## cubic Zn2Y (space group Fd-3m)
r2SCAN results
cell volume V (24 atoms): 451.3 Å³

## CdTe (space group Pmmn)
r²SCAN+D3(BJ) results
cell volume (12 atoms): 413.4 Å³